When CaPtSb [Pnma] is calculated with r²SCAN, the highest mode slope is 4.7 cm-1/GPa, the highest mode Gruneisen parameter is 1.97, the least Gruneisen parameter of modes from 50 cm-1 is 0.9 and the bulk modulus is 89 GPa.

We ran GGA-PBEsol on BaNiO3 [P63mc] (+1% biaxial strain in the (0001) plane) and found that its lowest optical phonon at the zone centre (negative if imaginary) is 41.90 cm⁻¹.

When CaTi2O4-type MgAl<sub>2</sub>O<sub>4</sub> (+3.6% (001) biaxial strain, out-of-plane dimension fixed) is calculated with r²SCAN, the mean distance to the nearest neighbour is 1.931 Å, the shortest distance from Al to its first shell of neighbours is 1.855 Å and the longest distance from Al to its first shell of neighbours is 2.048 Å.

We ran diffusion Monte Carlo on cohesion (with LDA's fixed nodes, against r2SCAN+rVV10) on rocksalt NaF [Fm-3m] and found that its correction by diffusion Monte Carlo to the cohesive energy is 0.00 eV per atom.

When CsRuP2O7 [C2] is calculated with r²SCAN, the energy above hull is 53 meV/atom, the cohesive energy is 5.09 eV/atom and the density is 3.55 g/cm³.

We ran r²SCAN on LiCe<sub>2</sub>Ir<sub>4</sub>Si<sub>3</sub> [P-4m2] and found that its magnetisation is 0.13 T and its spin polarisation at Fermi level is 40 %.

We ran r²SCAN on Ba2Rh3PdSn4 [P-4m2] and found that its states at the Fermi level per eV per atom of its element (Ba 5d) is 0.59, its states at the Fermi level per eV per atom of its element (Rh 4d) is 0.79, its states at the Fermi level per eV per atom of its element (Pd 4d) is 0.33, its states at the Fermi level per eV per atom of its element (Sn 5s) is 0.063 and its states at the Fermi level per eV per atom of its element (Sn 5p) is 0.62.

When CaCu<sub>3</sub>Ga<sub>2</sub>Ta<sub>2</sub>O<sub>12</sub> [Pn-3] is calculated with r2SCAN+U, the energy above hull is 35 meV/atom, the density is 7.39 g/cm³ and the formation energy with spin-orbit coupling is -2.277 eV/atom.

When Rh<sub>4</sub>Pt [I4/m] is calculated with r²SCAN (remark: without LO-TO splitting), the highest zone-center phonon is 208 cm⁻¹.

When Mg2Pd5 [C2/c] is calculated with r²SCAN, the colour CIELAB (L*) is 82, the colour CIELAB (a*) is 0.00, the colour CIELAB (b*) is 3 and the colour CIELAB (C*) is 3.

We ran r2SCAN+rVV10 on VRuBi [P4/nmm] and found that its field gradient Vzz (V) is 0.27 ×10²¹ V/m², its field gradient's asymmetry (V) is 0.00, its quadrupole coupling size (V) is 0.333 MHz, its highest NQR line (V) is 0.071 MHz, its field gradient Vzz (Ru) is -5.82 ×10²¹ V/m² and its field gradient's asymmetry (Ru) is 0.00.

We ran GGA-PBEsol on MgY<sub>3</sub>C [Pm-3m] (under uniaxial strain of +3% in the [110] direction) (remark: without LO-TO splitting) and found that its highest zone-center phonon is 317 cm⁻¹.